Computed values

| Formula | Symmetry | Method | Result |
|---|---|---|---|
| Mn3VZr2 | P63/mmc, No. 194 | r2SCAN | resistivity–mean free path product along the worst axis 23.3 ×10⁻¹⁶ Ω m²; spin polarization of the current 73 % |
| InAgCa2Te4 (001) surface | I-42m, No. 121 | r2SCAN+rVV10 | specific surface energy 0.44 J m-2 |